compound  space group  method  result
Pb4ZnSe2Te3  R3m  r2SCAN  unit cell volume (hexagonal axes) 940.8 Å³; number of formula units Z 3; volume per atom 31.36 Å³
La3MgIr2  Ibam  r2SCAN  unit cell volume (Z = 4) 676.8 Å³
FeRhPt  P4/nmm  MACE-MPA-0 (machine-learned potential)  unit cell volume 85.11 Å³; number of formula units Z 2
Cs2Sb  Pnma  r2SCAN  unit cell volume (24 atoms) 1198 Å³; volume per atom 49.91 Å³
wurtzite Si0.5Ge0.5  -  PBEsol  unit cell volume (4 atoms) 85.80 Å³
SrGeO2  P-1  r2SCAN  unit cell volume 1309 Å³; number of atoms in the cell 80
GeS2  Ibam  r2SCAN+rVV10  unit cell volume (12 atoms) 309.0 Å³
CSCl6  P-1  r2SCAN+D4  unit cell volume (Z = 2) 405.3 Å³
BeCd5S4Te2  P3m1  PBEsol+D3(BJ)  unit cell volume (12 atoms) 297.7 Å³; volume per atom 24.80 Å³
Pd3AuNb2Te12  C2/m  r2SCAN+rVV10  unit cell volume (Z = 2) 977.0 Å³; volume per atom 27.14 Å³
L10 FeNi  P4/mmm  MEAM (force field)  unit cell volume (2 atoms) 23.02 Å³
In4SnSiO10  Amm2  SevenNet-0+D3(BJ) (machine-learned potential)  unit cell volume 431.6 Å³; number of formula units Z 2
Ag6BiSb  Pmm2  LDA  unit cell volume (Z = 1) 150.8 Å³
TiTaNbAl9  Cm  PBEsol  unit cell volume (Z = 2) 375.9 Å³
WMoS2Se2  C2/m  rVV10  unit cell volume 481.9 Å³; number of atoms in the cell 24
Y2Cr2O7  I41/a  r2SCAN+U  unit cell volume (44 atoms) 491.9 Å³